Within r²SCAN, silica (Ia-3d) is found to have a valence-band separation Ev1 − Ev2 of 0.00 eV.
Within r²SCAN+rVV10, KSe4SrV (P2_1/m) is found to have a valence-band separation Ev1 − Ev2 of 0.07 eV.
Bi2Li4Ra (R-3m) was studied in r²SCAN+rVV10, where its valence-band separation Ev1 − Ev2 equals 0.00 eV.
Within r²SCAN+rVV10, C7H19Cl2N3OPtS (Cc) is found to have a valence-band separation Ev1 − Ev2 of 0.00 eV.
Ag2Cl3Cs (Immm) was studied in r²SCAN+rVV10, where its valence-band separation Ev1 − Ev2 equals 0.37 eV.
Within r²SCAN+rVV10, C8H21Cl2NOPdS2 (P-1) is found to have a valence-band separation Ev1 − Ev2 of 0.00 eV.
Within r²SCAN+rVV10, AgBF6Hg (P1) is found to have a valence-band separation Ev1 − Ev2 of 0.13 eV.
C3H5N5 (P2_1/c) was studied in r²SCAN+rVV10, where its valence-band separation Ev1 − Ev2 equals 0.00 eV.